When spessartine (Mn<sub>3</sub>Al<sub>2</sub>Si<sub>3</sub>O<sub>12</sub>) is calculated with r2SCAN+U+rVV10, the total spin moment is 0.00 μB per formula unit.

We ran r2SCAN meta-GGA on Fe<sub>3</sub>PtN in Pm-3m, cubic and found that its total magnetic moment is 8.73 μB/formula unit.

When Co<sub>3</sub>PtNi<sub>2</sub> in C2/m, monoclinic is calculated with DFT-LDA, the magnetic moment is 6.69 μB per formula unit.

When M-yttrium tantalate is calculated with HSE06 hybrid DFT, the magnetic moment per formula unit is 0.00 μB.